Simulation summary

## CsMgF3 [Pm-3m]
PBEsol results
conventional cell volume (Z = 1): 72.70 Å³
volume per atom: 14.54 Å³

## NbSiAs [#129]
r2SCAN results
cell volume V (6 atoms): 97.20 Å³

## TiIr [P4/mmm]
r2SCAN results
unit cell volume (Z = 1): 29.83 Å³

## BaSr$_{2}$Al [#123]
r2SCAN results
unit cell volume: 180.4 Å³
number of atoms in the cell: 4
volume per atom: 45.10 Å³

## RbSnCl$_{2}$I [#2]
r2SCAN results
unit cell volume (10 atoms): 369.9 Å³
volume per atom: 36.99 Å³

## Y$_{2}$Ni$_{2}$In [#65]
PBEsol results
unit-cell volume: 197.1 Å³
number of atoms in the cell: 10
volume per atom: 19.71 Å³

## Ag7S2F2 [C2/m]
r2SCAN results
cell volume (22 atoms): 383.7 Å³

## Cd$_{4}$SSe$_{3}$ [#166]
r2SCAN results
unit cell volume (hexagonal axes, 24 atoms): 534.8 Å³
volume per atom: 22.28 Å³

## ZnSn$_{2}$Bi [#160]
r2SCAN results
volume of the conventional unit cell (hexagonal axes, Z = 3): 325.7 Å³

## TaPt$_{2}$Cu [#123]
PET-OMat-S (machine-learned potential) results
unit cell volume: 60.71 Å³
number of formula units Z: 1
volume per atom: 15.18 Å³

## Cu$_{2}$CdO$_{4}$ [#88]
MACE-MPA-0 (machine-learned potential) results
volume of the unit cell (Z = 4): 315.1 Å³

## Sr3CaF8 [I4/mmm]
LDA results
conventional cell volume: 350.0 Å³
number of formula units Z: 2